Formula, Symmetry, Theory, Result
Cs2SeCl4, I4/mmm, r2SCAN+rVV10, mean atoms-in-molecules (AIM) charge on Cs 0.87 e; mean atoms-in-molecules (AIM) charge on Se 0.59 e; mean atoms-in-molecules (AIM) charge on Cl -0.58 e
intermetallic Ag5Zn, P4/mmm, r²SCAN, mean atoms-in-molecules (AIM) charge on Ag -0.06 e; mean atoms-in-molecules (AIM) charge on Zn 0.28 e
K2CdPdF6 (potassium cadmium palladium fluoride), Fm-3m, r²SCAN, mean atoms-in-molecules (AIM) charge on K 0.91 e; mean atoms-in-molecules (AIM) charge on Cd 1.50 e; mean atoms-in-molecules (AIM) charge on Pd 1.30 e; mean atoms-in-molecules (AIM) charge on F -0.77 e
La3SbN, P4/mbm, r2SCAN+rVV10, mean atoms-in-molecules (AIM) charge on La 1.25 e; mean atoms-in-molecules (AIM) charge on Sb -1.90 e; mean atoms-in-molecules (AIM) charge on N -1.85 e
Rb3CoRh2Se6 (rubidium cobalt rhodium selenide), C2/m, r²SCAN, mean atoms-in-molecules (AIM) charge on Rb 0.76 e; mean atoms-in-molecules (AIM) charge on Co 0.66 e; mean atoms-in-molecules (AIM) charge on Rh 0.36 e; mean atoms-in-molecules (AIM) charge on Se -0.61 e
intermetallic MgZrNiZn, F-43m, r²SCAN, mean atoms-in-molecules (AIM) charge on Mg 1.56 e; mean atoms-in-molecules (AIM) charge on Zr 1.28 e; mean atoms-in-molecules (AIM) charge on Ni -1.67 e; mean atoms-in-molecules (AIM) charge on Zn -1.17 e
Ba2Ag4GeBi3, P-4m2, r2SCAN+rVV10, mean atoms-in-molecules (AIM) charge on Ba 1.30 e; mean atoms-in-molecules (AIM) charge on Ag -0.28 e; mean atoms-in-molecules (AIM) charge on Ge -0.30 e; mean atoms-in-molecules (AIM) charge on Bi -0.39 e
SrCa2Zn3, P4/mmm, r²SCAN, mean atoms-in-molecules (AIM) charge on Sr 1.22 e; mean atoms-in-molecules (AIM) charge on Ca 1.29 e; mean atoms-in-molecules (AIM) charge on Zn -1.27 e
Ca2VO4 (calcium vanadium oxide), I-42d, r2SCAN+U, mean atoms-in-molecules (AIM) charge on Ca 1.60 e; mean atoms-in-molecules (AIM) charge on V 2.06 e; mean atoms-in-molecules (AIM) charge on O -1.31 e
C10H11MnO3, P2_1/m, r2SCAN+rVV10, mean atoms-in-molecules (AIM) charge on Mn 1.04 e; mean atoms-in-molecules (AIM) charge on H 0.05 e; mean atoms-in-molecules (AIM) charge on C 0.21 e; mean atoms-in-molecules (AIM) charge on O -1.22 e
C13H13BrN2O4, P-1, r2SCAN+rVV10, mean atoms-in-molecules (AIM) charge on C 0.11 e; mean atoms-in-molecules (AIM) charge on H 0.15 e; mean atoms-in-molecules (AIM) charge on O -0.74 e; mean atoms-in-molecules (AIM) charge on N -0.17 e; mean atoms-in-molecules (AIM) charge on Br -0.08 e
intermetallic Mg4Zn3In, P4/mmm, r²SCAN, mean atoms-in-molecules (AIM) charge on Mg 1.53 e; mean atoms-in-molecules (AIM) charge on Zn -1.48 e; mean atoms-in-molecules (AIM) charge on In -1.67 e
Na2Cr3Cl8 (sodium chromium chloride), C2/m, r2SCAN+U+rVV10, mean atoms-in-molecules (AIM) charge on Na 0.89 e; mean atoms-in-molecules (AIM) charge on Cr 1.39 e; mean atoms-in-molecules (AIM) charge on Cl -0.74 e
epsilon-FeO(OH), Pmn21, r2SCAN+U, mean atoms-in-molecules (AIM) charge on Fe 1.93 e; mean atoms-in-molecules (AIM) charge on O -1.28 e; mean atoms-in-molecules (AIM) charge on H 0.62 e
Tb2SiO4Se, Pbcm, r²SCAN, mean atoms-in-molecules (AIM) charge on Tb 2.17 e; mean atoms-in-molecules (AIM) charge on Si 3.30 e; mean atoms-in-molecules (AIM) charge on O -1.59 e; mean atoms-in-molecules (AIM) charge on Se -1.27 e
intermetallic HfMnAl, Amm2, r²SCAN, mean atoms-in-molecules (AIM) charge on Hf 1.08 e; mean atoms-in-molecules (AIM) charge on Mn -0.87 e; mean atoms-in-molecules (AIM) charge on Al -0.21 e